When Sr2Rh3Ga (#194) is calculated with r²SCAN, the volume of the unit cell (12 atoms) is 231.4 Å³ and the volume per atom is 19.28 Å³. When MnPdGe2 (#4) is calculated with r²SCAN, the volume of the unit cell (Z = 2) is 120.8 Å³.